Calculated properties

Crystal	Symmetry	Method	Unit cell volume [Å³]	Number of formula units Z
Li2Cs7Si2O8	#2	PBE	668.6	1